Crystal	Symmetry	Case	Method	Remark	Formation energy from the elements [eV per atom]
CoTeCl	#12	-	r2SCAN+rVV10	-	-0.52
Li2Au2SeS	Amm2	1 + 1 superlattice	TM	doubtful: it includes the strain energy of another functional's geometry	-0.54
K2LiF3	#15	-	PBEsol+D3(BJ)	-	-2.93
B4NP2As	P3m1	-	optPBE-vdW	-	-0.12